Ti3P-type Nb3Si [P42/n] was studied in r2SCAN, where its root-mean-square displacement of Nb along one axis at 298 K equals 0.064 angstrom and its root-mean-square displacement of Si along one axis at 298 K equals 0.067 angstrom.
ZnFeY₂C [P4/mmm, no. 123] (+3.6% strain along [110], no Poisson relaxation) was studied in HSE06 (remark: without LO-TO splitting), where its highest optical phonon frequency at Γ equals 675 cm^-1.
Within HSE06, TmTlSe₂ [R-3m, no. 166] is found to have an undoped conductivity σ along lattice vector a divided by scattering time τ at 900 K of 0.00034 ×10¹⁸ per Ω m s and an intrinsic c-axis conductivity per unit relaxation time (σc/τ) at T = 900 K of 0.00082 ×10¹⁸ per Ω m s.
Co₅Mn [P-62m, no. 189] was studied in PET-OMat-S (machine-learned potential), where its C44 equals 88.45 GPa, its polycrystalline Poisson's ratio ν (Hill average) equals 0.114, its longitudinal wave velocity of the polycrystalline aggregate equals 5.026 km s⁻¹, its shear sound speed (polycrystalline) equals 3.318 km s⁻¹ and its elastic-constant Debye temperature TD equals 489.6 K.